Calculated properties

DFT-r2SCAN predicts that Ag2CdSiSe3Te in Cm (-1.5% biaxial strain in the (100) plane) has a wavenumber of the lowest-lying optical phonon at the Brillouin zone centre (negative if imaginary) of 24.68 1/cm.
DFT-r2SCAN predicts that Rh<sub>2</sub>VSi in Cmcm has a principal component of the electric field gradient at the rhodium site of -2.14 ×10²¹ V/m², a rhodium electric field gradient (EFG) asymmetry parameter of 1, a principal component of the electric field gradient at the vanadium site of 1.38 ×10²¹ V/m², a vanadium electric field gradient (EFG) asymmetry parameter of 0.40, a magnitude of C<sub>Q</sub>(V) of 1.74 MHz and a highest V NQR frequency of 0.367 MHz.